Calculated properties

| crystal | symmetry | theory | cell volume (12 atoms) [Å³] |
|---|---|---|---|
| Sc2TeSe3 | P1, #1 | PET-OMat-S (machine-learned potential) | 318.0 |